| formula | symmetry | theory | unit cell volume [Å³] | number of atoms in the cell |
|---|---|---|---|---|
| monoclinic C$_{13}$H$_{13}$BrN$_{2}$O$_{5}$ | P2$_{1}$ | r²SCAN+rVV10 | 665.0 | 68 |